First-principles data

We ran r²SCAN on SnGaZn₁₁ [C2/m] and found that its volume-normalized absorption cross section of a small nanosphere in water (400–700 nm) is 3.8 μm²/μm³ and its volume-normalized absorption cross section of a small nanosphere in water (700–1350 nm) is 1.0 μm²/μm³.